Computed values

| formula | space group | theory | electric field gradient Vzz at Fr [×10²¹ V/m²] | electric field gradient Vzz at La [×10²¹ V/m²] | asymmetry parameter of the electric field gradient at La | La quadrupolar coupling magnitude [MHz] | highest La NQR frequency [MHz] |
|---|---|---|---|---|---|---|---|
| La3FrF10 | Fm-3m | r²SCAN | 0.00 | 4.10 | 0.00 | 20.4 | 4.37 |